Simulation summary

formula; symmetry; method; result
CsNaHgO2; I4mm; AM05; harmonic average of the effective mass of holes over crystal directions 1.357 mₑ
TlInMnSnI6; No. 146; PBEsol; "harmonic average of the effective mass of holes over crystal directions 0.440 mₑ; largest local spin magnetic moment μ_spin 4.157 Bohr magnetons"